Computed values

- monoclinic NiPd₃Ga (C2/m): DFT-r2SCAN plasma frequency 4.97 eV, √⟨v_F²⟩ 4.90 ×10⁵ m/s, figure of merit ρ0λ 11.8 ×10⁻¹⁶ Ω m², lowest Drude plasma frequency 4.69 eV, maximum plasma energy ħω_p 5.24 eV, figure of merit ρλ along the optimal transport axis 9.94 ×10⁻¹⁶ Ω m²
- rhombohedral Ti₄Ni₃Rh (R-3m): DFT-r2SCAN absorption cross section per unit volume of a small sphere in water from 400 to 700 nm 11 μm²/μm³, absorption cross section per unit volume of a small sphere in water from 700 to 1350 nm 6.9 μm²/μm³
- orthorhombic copper(III) oxide (Cu₂O₃) (Fdd2), Liᵢ, in equilibrium with the host's decomposition products: r2SCAN with HSE06 band edges (remark: further charges may be stable) formation energy (charge +1, Fermi level at VBM) -0.41 eV
- monoclinic Sr₅Sn₄ (C2/m): DFT-r2SCAN absorption cross section per unit volume of a small sphere in water from 400 to 700 nm 14 μm²/μm³, absorption cross section per unit volume of a small sphere in water from 700 to 1350 nm 3.5 μm²/μm³